r2SCAN + SOC run on C6H4F2 (P2_1/c) finished: valence-band spin splitting = 0.00 meV, k-linear spin-splitting coefficient of the valence band = 0.00 eV Å, spin-orbit-induced spin splitting in the conduction band = 0.00 meV, spin-splitting parameter α of the conduction band = 0.00 eV Å
r²SCAN run on BaSO4 (P21/c) finished: average partial charge on barium by Bader partitioning = 1.72 e, average partial charge on sulfur by Bader partitioning = 4.07 e, average partial charge on oxygen by Bader partitioning = -1.45 e
r²SCAN run on Ti (P63/mmc), He migration by the interstitial mechanism, hcp finished: 3D migration barrier = 0.35 eV
r²SCAN run on Al17 Zn12 (I-43m) finished: imaginary part of the interband dielectric function at 3 eV = 6.8, imaginary part of the interband dielectric function at 5 eV = 1.4
r²SCAN run on La1 Mo1 N3 (C2/c) finished: elastic shear modulus = 38.1 GPa, E-modulus = 100 GPa, Poisson ratio = 0.32, mass density = 5.63 g/cm^3, bulk modulus (K) = 83.0 GPa, universal anisotropy = 1.7
r²SCAN run on MnSiN2 (Pna21) finished: total magnetic moment per atom = 0.00 μB per atom
HSE06 run on ordered CuGaSe0.5S1.5 (C2) finished: calculated smallest valence-to-conduction band separation at the same k-point = 1.94 eV, calculated electronic band gap E_g with SOC included = 1.93 eV, mass density = 4.65 g/cm^3, decomposition energy ΔE_d (compound minus competing phases) = 5 meV/atom [measured: CuGaSe0.5S1.5 (alloy, I-42d): optical gap 2.14 eV (absorption)]
r²SCAN run on ordered Ba0.75Sr0.05Ca0.2 (P4/mmm), (001) slab, 2 Ba termination above BaCa, 2 Ba and BaCa finished: work function = 2.35 eV
LDA run on Al2 Ba3 Ge2 (Immm) finished: calculated energy band gap = 0.00 eV
r²SCAN run on La1 N5 Si3 (P2_12_12_1) finished: maximum longitudinal piezoelectric coefficient e_33* = 0.44 C/m², max. longitudinal piezo coefficient d = 2.1 pC/N, largest shear piezoelectric strain coefficient = 4.8 pC/N, absolute value of the hydrostatic piezoelectric charge coefficient = 0.0 pC/N, largest longitudinal piezoelectric voltage constant = 15.9 mV m/N, maximum piezoelectric coupling k² for the thickness mode = 0.4 %
r2SCAN+rVV10 run on U3O8 (Cmcm) finished: formation energy from the elements = -3.44 eV atom⁻¹ [measured: U3O8 (orthorhombic, Amm2): formation enthalpy -3.3682 eV/atom (298 K)]
r²SCAN run on In1 Mn1 S3 Y1 (Pnma) finished: n(Y 4d) per atom summed over filled states = 1.7, n(Mn 3d) per atom summed over filled states = 5.3, manganese 3d band centre (filled states only, valence band top at zero) = -2.96 eV, n(In 5s) per atom summed over filled states = 1.7, indium 5s band centre (filled states only, valence band top at zero) = -3.45 eV, n(In 5p) per atom summed over filled states = 1.2
r²SCAN run on In1 Pd4 Sb3 (Imm2) finished: lattice parameter a = 4.079 Å, lattice parameter b = 11.36 Å, lattice parameter c = 7.030 Å, mass density = 9.232 g/cm^3, mean nearest-neighbour distance = 2.714 Å, mean bond length at the Sb site for 6-fold coordination = 2.734 Å
r²SCAN run on tetragonal Ba2CoSi2O7 finished: calculated largest eigenvalue gap in the neighborhood of the Fermi level = 1.955 eV, calculated ε(lowest unoccupied) − ε(highest occupied) = 1.955 eV
r²SCAN run on Ag2 Ca1 In5 (Immm) finished: Drude plasma energy ħΩ_p = 5.20 eV, v_F,rms = 8.99 ×10⁵ m/s, bulk resistivity × electron mean free path = 17.1 ×10⁻¹⁶ Ω m², smallest principal plasma frequency = 4.60 eV, largest intraband plasma frequency = 5.93 eV, resistivity–mean free path product along the best axis = 13.3 ×10⁻¹⁶ Ω m²
r2SCAN+U run on Cs3UF6 (C2/m) finished: magnetic moment at the U site = 2.48 μB